Calculated properties

crystal & space group & system & theory & remark & result \\
\hline
LaAu2GaSi & P4/nmm, No. 129 & - & GGA-PBEsol & - & frequency of the lowest Γ-point optical mode (negative values denote imaginary frequencies) 56.17 1/cm \\
Ba2SbTe5 & I4mm, No. 107 & - & r2SCAN+rVV10 & - & second-order elastic constant C11 76.3 GPa; second-order elastic constant C12 40.7 GPa; second-order elastic constant C13 20.1 GPa; second-order elastic constant C33 46.9 GPa; second-order elastic constant C44 11.3 GPa; second-order elastic constant C66 27.0 GPa \\
ZrNbN2 & Pmmn, No. 59 & - & r2SCAN+D3(BJ) & - & cell volume per atom 11.3 Å^3/atom \\
InAlGa2O6 & Cm & - & GGA-PBEsol & - & frequency of the lowest Γ-point optical mode (negative values denote imaginary frequencies) 98.76 1/cm \\
Nb2Au3 & I4/mmm, No. 139 & - & r²SCAN & - & ε″ (interband, 3 eV) 11; ε″ (interband, 5 eV) 8.8 \\
GeNTe & Cm, No. 8 & - & r2SCAN+rVV10 & - & barrier height for polarisation switching, upper bound 194 meV atom⁻¹; upper bound to the double-well depth of the polar distortion 1.1 meV atom⁻¹; upper limit on the intrinsic ferroelectric switching field E_sw 103 MV/cm; energy of the nonpolar reference structure relative to the polar phase 1.1 meV atom⁻¹ \\
Sr2ZnSbAs & P21/m, No. 11 & - & r2SCAN+rVV10 shifted to the HSE06 gap & - & computed absorption onset relative to the band gap 0.68 eV; direct-transition absorption onset at α = 10 × 10⁴ cm⁻¹ 1.98 eV; direct absorption coefficient at 589 nm 19 per μm; η_max of an ideal 0.5 μm thick solar cell (direct transitions only) 15.7 % \\
La2MoO5 & I4/m, No. 87 & - & r2SCAN+U & has imaginary modes; without LO-TO splitting & highest optical phonon frequency at Γ 759 1/cm \\
WFeNiIr & I-4m2, No. 119 & 193Ir Mössbauer spectroscopy & r²SCAN & - & Ir isomer shift relative to Ir metal 1.25 mm/s \\
Ni2CuAl & I4/mmm, No. 139 & biaxially strained by +1% in the (001) plane, cell otherwise fixed & mBEEF & - & average DOS within approximately ±0.2 eV of the Fermi level 0.306 states/eV per atom; Fermi velocity averaged over the Fermi surface 7.093 10⁵ m/s; energy relative to the unstrained structure 2.786 meV atom⁻¹; mean in-plane stress σ_∥ (positive = tensile) 3.706 GPa \\
PdB2O4 & I-42d, No. 122 & Al atom occupying a B lattice site, Wyckoff 8d, x = 1.0, y = 0.25, z = 0.12, optimal growth conditions for forming this defect & r2SCAN with HSE06 band edges & - & formation energy in the 0 charge state with the Fermi level at the valence band maximum 1.35 eV \\
cubic TiS2 & Fd-3m & - & r²SCAN & - & Voigt–Reuss–Hill shear modulus 34.25 GPa; Hill-averaged Young's modulus 84.88 GPa; C11 87.17 GPa; C12 37.74 GPa; C44 42.62 GPa; Poisson's ratio (Hill) 0.239 \\
Sc4Ni2CuZn & R-3m, No. 166 & - & r²SCAN & - & heat of formation -0.39 eV per atom \\
RbCsMgBrCl3 & I4mm, No. 107 & biaxially strained by +3% in the (001) plane, cell otherwise fixed & r²SCAN & - & frequency of the lowest Γ-point optical mode (negative values denote imaginary frequencies) 45.99 1/cm \\
AuGeAs & C2, No. 5 & - & r2SCAN+rVV10 & - & D_calc 8.95 g/cm³; energy relative to competing phases 36 meV atom⁻¹; cohesive energy (E_coh) 3.72 eV per atom \\
zircon (ZrSiO4) & - & complex of an Al atom occupying a Si lattice site and an Y atom occupying a Zr lattice site & PBE0 & the host may rearrange around Al_Si–Y_Zr(+1) & (+/0) charge transition level above the VBM 0.48 eV \\
SrIrAs & I41md, No. 109 & - & r²SCAN & - & cell volume per atom 22.7 Å^3/atom \\
Fm-3m NbN(100) on Pnma GdGaO3(001) & - & - & r2SCAN+rVV10 & - & closest atomic contact across the interface 2.08 Å; interface dipole potential -0.293 eV \\
ZnGa5Al2 & P-1, No. 2 & - & r²SCAN & - & zinc 3d occupation number per atom 9.9; Zn 3d-band center vs. E_F (occupied states) -7.85 eV; gallium 4s occupation number per atom 1.2; Ga 4s-band center vs. E_F (occupied states) -5.59 eV; gallium 4p occupation number per atom 2.0; Ga 4p-band center vs. E_F (occupied states) -4.55 eV \\
HgIn2TeS3 & P1, No. 1 & - & HSE & - & computed direct band gap 1.67 eV; computed E_g^SOC 1.61 eV; computed spin-orbit-corrected direct band-gap energy 1.61 eV \\
Zn3Sn4O7 & Cmc21 & - & HSE & - & net magnetization 0.00 μB/atom \\
Ba2(NO3)(OH)3 & P-62m & - & r²SCAN & signs depend on the cell's orientation & piezoelectric tensor component e11 -0.20 C m⁻² \\
AgCuAl2Te4(101) surface & I-4, No. 82 & Te termination above Al, from the bulk band edges & HSE & - & surface ionization energy 5.60 eV \\
CdSnAsP & I212121, No. 24 & Ni atom occupying a Sn lattice site, at the allowed chemical potentials that minimize its formation energy & r2SCAN+rVV10 with HSE06 band edges & - & formation energy in the 0 charge state with the Fermi level at the valence band maximum 2.24 eV; formation energy in the -1 charge state with the Fermi level at the valence band maximum 2.56 eV; formation energy in the -2 charge state with the Fermi level at the valence band maximum 3.41 eV; formation energy in the -3 charge state with the Fermi level at the valence band maximum 4.92 eV \\
NiPt5Al2 & Pbam, No. 55 & - & r²SCAN & - & heat of formation -0.71 eV per atom \\
Sm3NS3 & Pnma & - & r²SCAN & - & G-modulus 34.8 GPa; tensile modulus 88.9 GPa; Poisson's ratio ν 0.28; D_calc 5.96 g/cm³; bulk modulus B 64.1 GPa; universal elastic anisotropy index 0.34 \\
Cs4Fe2O5 & C2/c, No. 15 & Zn atom occupying a Fe lattice site, substituted fraction x = 1/8 & r²SCAN & not the ground state & lattice parameter along the a axis 7.428 Å; cell parameter along the b axis 18.15 Å; cell length c 7.719 Å; average bond length at the dopant site (4 nearest neighbors) 2.002 Å; volume change per atom -0.321 % \\
Ca3Ge2P4 & P21/c & (100) surface, ending in Ca (out of CaGe) over half a plane of P, Ge, 2 Ca, Ge (out of CaGe) and P, from the bulk band edges & HSE & - & E_vac − E_CBM 0.81 eV \\
RbCuBr3 & I4/mmm, No. 139 & - & r2SCAN+rVV10 & - & one-dimensional r.m.s. amplitude of vibration of rubidium atoms at 0 K 0.060 Å; one-dimensional r.m.s. amplitude of vibration of copper atoms at 0 K 0.053 Å; one-dimensional r.m.s. amplitude of vibration of bromine atoms at 0 K 0.056 Å \\
La8Zn2Ge & C2/m, No. 12 & - & r²SCAN & - & G-modulus 11.4 GPa; tensile modulus 30.7 GPa; Poisson's ratio ν 0.35; D_calc 6.42 g/cm³; bulk modulus B 33.0 GPa; universal elastic anisotropy index 2.7 \\
YAgAl4Ge2 & R-3m, No. 166 & - & r²SCAN & - & mean Bader basin volume V_Bader of Y 16.7 Å³; mean Bader basin volume V_Bader of Ag 34.6 Å³; mean Bader basin volume V_Bader of Al 9.5 Å³; mean Bader basin volume V_Bader of Ge 34.8 Å³ \\
KCu2Se2 & I4/mmm & - & r²SCAN & - & mean Bader basin volume V_Bader of K 20.9 Å³; mean Bader basin volume V_Bader of Cu 13.3 Å³; mean Bader basin volume V_Bader of Se 29.8 Å³ \\